Calculated properties

rock-salt scandium monoxide, (3 1 1) slab by DFT (r2SCAN) => work function 2.86 eV
AmPt (space group Cmcm, No. 63) by DFT (r2SCAN) => N(E$_{F}$) with SOC 1.54 per eV per atom